Computed values

ZrZnSr$_2$Se$_5$ in Cmc2$_1$
functional: r2SCAN+rVV10
volume of the unit cell (36 atoms): 917.3 Å³

Pb$_2$BiLa in P4/mmm
functional: GGA-PBEsol
volume of the unit cell (4 atoms): 118.1 Å³
volume per atom: 29.52 Å³

half-Heusler CoZrSb
functional: vdW-DF2
volume of the unit cell: 244.0 Å³
number of formula units Z: 4

Pd$_3$Al in Pm$\bar{3}$m
functional: LAK
volume of the unit cell: 62.15 Å³
number of atoms in the cell: 4
volume per atom: 15.54 Å³

NiFeCaSi$_2$ in C2
functional: SevenNet-0 (machine-learned potential)
volume of the unit cell: 459.8 Å³
number of formula units Z: 6

cubic Y$_2$O$_3$ in Ia$\bar{3}$
functional: r2SCAN meta-GGA
volume of the unit cell (80 atoms): 1194 Å³

Pb2ScBiO6 in Fm-3m
functional: r2SCAN meta-GGA
volume of the unit cell (40 atoms): 569.2 Å³
volume per atom: 14.23 Å³

AcCsCl$_4$ in Fd$\bar{3}$m
functional: GGA-PBEsol
volume of the unit cell (96 atoms): 3191 Å³

In$_2$Au$_3$PdCa$_2$ in P3m1
functional: PBEsol+SOC
volume of the unit cell: 168.5 Å³
number of formula units Z: 1

NbScBa$_2$O$_6$ in Pmm2
functional: SevenNet-0 (machine-learned potential)
volume of the unit cell (10 atoms): 146.8 Å³

hcp Y in P63/mmc
functional: GGA-PBE
volume of the unit cell (2 atoms): 65.43 Å³
volume per atom: 32.71 Å³

TaSbO$_5$ in I4mm
functional: GGA-PBEsol
volume of the unit cell: 259.9 Å³
number of formula units Z: 2
volume per atom: 18.56 Å³

ordered Sr$_{0.5}$Ca$_{0.5}$O in R$\bar{3}$m
functional: MACE-MPA-0 (machine-learned potential)
volume of the unit cell (hexagonal axes): 189.7 Å³
number of atoms in the cell: 12

ZnO in R$\bar{3}$m
functional: PBE+D3(BJ)
volume of the unit cell (hexagonal axes, Z = 3): 59.72 Å³
volume per atom: 9.954 Å³

LiSiB in P6$_3$mc
functional: r2SCAN meta-GGA
volume of the unit cell: 62.04 Å³
number of formula units Z: 2

AlGa$_4$Ba$_4$Si$_3$ in I$\bar{4}$2m
functional: r2SCAN meta-GGA
volume of the unit cell (Z = 2): 667.5 Å³